{"formula": "Al2Y4Te", "sg": "I-42d", "xc": "DFT-r2SCAN", "cell volume V [Å³]": 762.2, "number of formula units Z": 4}
{"formula": "Al3Ru", "sg": "C2/c", "xc": "DFT-r2SCAN", "cell volume V [Å³]": 238.3, "number of formula units Z": 4}